Computed values

[Stillinger-Weber (force field)] cubic cadmium telluride, (001) in-plane biaxial strain of +1%: E_strained − E_unstrained = 0.984 meV atom⁻¹, average of the two in-plane principal stresses (tension taken as positive) = 0.454 GPa
[GGA-PBE] B1 calcium sulfide: me* = 0.41 m_0
[WC] boron nitride (space group F-43m), (110) in-plane biaxial strain of -1%: hole conductivity effective mass (directional harmonic mean) = 0.524 m_0, E_strained − E_unstrained = 4.039 meV atom⁻¹, average of the two in-plane principal stresses (tension taken as positive) = -10.69 GPa
[r²SCAN] Ni5Be4Si3 (nickel beryllium silicide) (space group R-3m): lowest principal value of ρe-ph at 300 K from the r2SCAN functional = 5.87 μΩ cm, resistivity ratio of the least conductive to the most conductive direction at the r2SCAN level = 2.28, Ziman resistivity ρe-ph at T = 77 K (r²SCAN) = 0.48 μΩ cm, r2SCAN relative temperature coefficient of the electron-phonon resistivity, d(ln ρ)/dT, at 300 K = 0.443 % per K, r2SCAN Drude scattering time τ at 300 K = 25.6 fs, plasma energy ħω_p (r2SCAN) = 5.15 eV